When Cs2RbAgF6 in Fm-3m is calculated with DFT-r2SCAN, the unit cell volume is 827.6 Å³ and the number of formula units Z is 4.
When InAl2NP2 in Imm2 is calculated with DFT-HSE06, the volume of the conventional unit cell is 218.5 Å³ and the number of formula units Z is 2.